crystal	symmetry	system	theory	remark	result
CaAl2O4	P21/m	-	r2SCAN	-	Δa/a (%) per 1% ΔV/V 0.27; axial strain εb (%) at a volume strain of 1% 0.36; percentage change in lattice constant c for a volume change of 1% 0.36
tetragonal Ba2CuTe2F2	P-4m2	-	r2SCAN+rVV10	-	ΔEf -2.42 eV/atom
VZn	P4/mmm	-	r2SCAN + SOC	-	vanadium orbital moment m_orb for S ∥ c -0.022 μ_B; orbital magnetic moment of vanadium with spins along the a axis -0.025 μ_B
α-Mg2C3	-	-3.6% biaxial strain in the (001) plane	PET-OMat-S (machine-learned potential)	-	atomic volume 12.4 A^3/atom
monoclinic VZnBr4	C2/m	-	r2SCAN+rVV10	not the ground state; doubtful: it includes the strain energy of another functional's geometry	ΔEf -1.34 eV/atom
Y4Mg3Rh2	P2/m	-	r2SCAN	-	(ρλ)_max (worst transport axis) 21.3 ×10⁻¹⁶ Ω m²
Ba2CuMoO6	C2	-	r2SCAN+U	-	dNN(Mo–O) 1.87 Å; dNN(Cu–O) 1.96 Å; dNN(Ba–O) 2.69 Å
tetragonal Ru3RhSn8	P422	-1% biaxial strain in the (100) plane	MACE-MPA-0 (machine-learned potential)	-	atomic volume 19.6 A^3/atom
wolframite-type FeVO4	P2/c	neutral V-on-Fe antisite, 24-atom cell	r2SCAN	not the ground state; doubtful: the moment doesn't fit the electron count, so bands are partly filled on this k-mesh	total spin moment ms of the cell 15.89 μ_B; maximum local spin moment 3.904 μ_B
Ca3Rh2Bi3	Cmcm	-	r2SCAN+rVV10	-	average interband dielectric loss factor ε″ over the 800–2500 nm band 19
tetragonal Fr2SnAt2Cl2	I4/mmm	-	r2SCAN shifted to the HSE06 gap + SOC	-	long-wavelength refractive index 2.18; electronic part of the relative permittivity (εel) 4.77; real refractive index (589 nm) 2.45; optical birefringence (λ → ∞) 0.227; birefringence (λ = 589 nm) 0.334; direct-transition absorption onset at α = 1 × 10⁴ cm⁻¹ 1.72 eV
tetragonal Nb7Mo	P4/mmm	-	r2SCAN+SOC	-	density of states within about 0.2 eV of the Fermi energy 1.263 states/eV per atom